DFT results

Task: estimate the HSE06 result for barium triselenide (space group Pc) (remark: doubtful: it relaxed to a cell whose proportions differ from the given one's by over 8%).
Answer: unit cell volume 262.6 Å³ and number of formula units Z 2

Task: estimate the r2SCAN result for Co2Pt2Ni3 (space group Cmmm).
Answer: unit cell volume 172.9 Å³ and number of formula units Z 2

Task: estimate the r²SCAN+D3(BJ)-ATM result for LaAg2Al2 (space group P4/nmm).
Answer: unit cell volume (Z = 2) 210.8 Å³

Task: estimate the PBEsol result for Ba2SnPbO6 (space group R3).
Answer: unit cell volume (hexagonal axes, Z = 3) 498.5 Å³ and volume per atom 16.62 Å³

Task: estimate the PBEsol result for AlIn3Ge2S2 (space group C2).
Answer: unit cell volume 414.6 Å³, number of formula units Z 2 and volume per atom 25.91 Å³

Q: What does PBEsol give for La2Ag2SiGa (space group P3m1)?
A: The unit cell volume is 139.0 Å³, the number of formula units Z is 1 and the volume per atom is 23.17 Å³.

Task: estimate the MS2 result for fluorite CdF2 (space group Fm-3m).
Answer: unit cell volume 155.5 Å³ and number of atoms in the cell 12

Task: estimate the r²SCAN+rVV10 result for tellurium (space group P-3m1).
Answer: unit cell volume (12 atoms) 402.1 Å³

Task: estimate the MACE-MPA-0 (machine-learned potential) result for CaNbO2S (space group P4/mmm).
Answer: unit cell volume 80.57 Å³ and number of atoms in the cell 5

Task: estimate the rev-vdW-DF2 result for WPF (space group P-6m2).
Answer: unit cell volume (Z = 2) 89.86 Å³

Task: estimate the PET-MAD-S 1.6+D3(BJ) (machine-learned potential) result for BiSb3Se6 (space group Pm).
Answer: unit cell volume (10 atoms) 275.3 Å³ and volume per atom 27.53 Å³

Q: What does MS2 give for Cu2InGaSe4 (space group I-4)?
A: The unit cell volume is 395.3 Å³ and the number of formula units Z is 2.

Q: What does PET-OMAD-S+D3(BJ) (machine-learned potential) give for SrCaAg4S4 (space group C2/m)?
A: The unit cell volume is 392.6 Å³ and the number of formula units Z is 2.

Q: What does r²SCAN+rVV10 give for Fe6BSi2 (space group P-62m)?
A: The unit cell volume (Z = 1) is 95.66 Å³ and the volume per atom is 10.63 Å³.

Task: estimate the rev-vdW-DF2 result for orthorhombic germanium monosulfide.
Answer: unit cell volume (8 atoms) 167.2 Å³

Q: What does r²SCAN+rVV10 give for Cu3SF (space group P-1)?
A: The unit cell volume (10 atoms) is 146.7 Å³ and the volume per atom is 14.67 Å³.